Simulation summary

formula  space group  theory  result
SrIrSiN  P4/nmm  DFT (r2SCAN)  interband ε2 (0.5 eV) 5.0; interband ε2 (0.75 eV) 24; interband ε2 (1 eV) 15; interband ε2 (1.25 eV) 6.2; interband ε2 (1.5 eV) 7.1; interband ε2 (2 eV) 8.7
Y3NiIr2Al3  P-62m  DFT (r2SCAN)  interband ε2 (0.5 eV) 73; interband ε2 (0.75 eV) 55; interband ε2 (1 eV) 35; interband ε2 (1.25 eV) 29; interband ε2 (1.5 eV) 26; interband ε2 (2 eV) 22
Pd8As2S  C2/m  DFT (r2SCAN)  interband ε2 (0.5 eV) 61; interband ε2 (0.75 eV) 46; interband ε2 (1 eV) 33; interband ε2 (1.25 eV) 30; interband ε2 (1.5 eV) 23; interband ε2 (2 eV) 15
Sc6RhSn2  P-62m  DFT (r2SCAN)  interband ε2 (3 eV) 12; interband ε2 (5 eV) 8.6
Sc4RuIr2Sn  R-3m  DFT (r2SCAN)  interband ε2 (3 eV) 10; interband ε2 (5 eV) 13
Sc3Ni8Ga  R3m  DFT (r2SCAN)  interband ε2 (3 eV) 13; interband ε2 (5 eV) 9.0
YScAu6  Pmm2  DFT (r2SCAN)  interband ε2 (0.5 eV) 83; interband ε2 (0.75 eV) 59; interband ε2 (1 eV) 30; interband ε2 (1.25 eV) 21; interband ε2 (1.5 eV) 18; interband ε2 (2 eV) 13
Ca2TaPt3Si4  P-4m2  DFT (r2SCAN)  interband ε2 (0.5 eV) 45; interband ε2 (0.75 eV) 34; interband ε2 (1 eV) 25; interband ε2 (1.25 eV) 28; interband ε2 (1.5 eV) 20; interband ε2 (2 eV) 18
Hf10Sn7  P-31m  DFT (r2SCAN)  interband ε2 (0.5 eV) 66; interband ε2 (0.75 eV) 30; interband ε2 (1 eV) 26; interband ε2 (1.25 eV) 24; interband ε2 (1.5 eV) 21; interband ε2 (2 eV) 18
Sr2SnSi2  Cmmm  DFT (r2SCAN)  interband ε2 (3 eV) 11; interband ε2 (5 eV) 5.8
TiRh3  P63/mmc  DFT (r2SCAN)  interband ε2 (3 eV) 34; interband ε2 (5 eV) 7.5
TaNbWMo3  P21/m  DFT (r2SCAN)  interband ε2 (0.5 eV) 61; interband ε2 (0.75 eV) 40; interband ε2 (1 eV) 35; interband ε2 (1.25 eV) 34; interband ε2 (1.5 eV) 32; interband ε2 (2 eV) 26